When Sc$_3$RuCu$_2$ [No. 123] is calculated with DFT (r2SCAN), the reflectivity at 450 nm is 40 %, the reflectivity at 550 nm is 46 %, the reflectivity at 633 nm is 47 % and the reflectivity at 650 nm is 48 %.